According to r2SCAN with HSE06 band edges, O_Sb in half-Heusler RhZrSb (remark: further charges may be stable) has a transition level above valence band (0/-1) of 0.72 eV, a transition level below conduction band (0/-1) of 0.82 eV, a transition level above valence band (-1/-2) of 0.94 eV, a transition level below conduction band (-1/-2) of 0.60 eV, a transition level above valence band (-2/-3) of 1.20 eV and a transition level below conduction band (-2/-3) of 0.34 eV.
According to DFT (r2SCAN), Ti6C2ON3 (C2/m) has a nearest neighbours (Ti–N) of 2.03 Å, a nearest neighbours (Ti–C) of 2.10 Å and a nearest neighbours (Ti–O) of 2.20 Å.
At the HSE06 + SOC level, holes in the valence band of BeAg2GeO4 (I-4) shows a highest power factor over relaxation time (300 K) of 28 ×10¹⁰ W/(m K² s), a highest power factor over relaxation time (600 K) of 39 ×10¹⁰ W/(m K² s) and a highest power factor over relaxation time (900 K) of 39 ×10¹⁰ W/(m K² s).
At the r2SCAN+rVV10 level, ZnAuCs2O (P21/m) shows an absorption of a small sphere in water (400 to 700 nm) of 15 μm²/μm³ and an absorption of a small sphere in water (700 to 1350 nm) of 12 μm²/μm³.
At the DFT (LDA) level, Ca2GeAl (Cmcm) shows a calculated band gap of 0.00 eV.
At the r2SCAN+rVV10 level, C10H8N8 (P-1) shows an energy of formation of 0.11 eV per atom.
At the r2SCAN+rVV10 level, amorphous S39As37Se24 (remark: a learned potential made the glass) shows a harmonic heat capacity (500 K) of 0.408 J/(g K) and a harmonic heat capacity (600 K) of 0.412 J/(g K).
According to PBEsol+SOC, the VTmO4 (100) surface (I41/amd) (t_film = 3.5 Å) has a surface electron affinity of 6.36 eV.